Computed values

At the r²SCAN level, ReB2-type manganese diboride shows a net magnetic moment of 0.00 μB per formula unit.

According to r²SCAN+U, BaY2NiO5 [Immm] has a net magnetic moment of 0.00 μB per formula unit.

According to r²SCAN, Cr<sub>2</sub>SrAs<sub>2</sub> [I4/mmm, #139] has a net magnetic moment of 0.00 μB per formula unit.

At the PBEsol level, Al<sub>2</sub>Ti [C2/m, #12] shows a net magnetic moment of 0.00 μB per formula unit.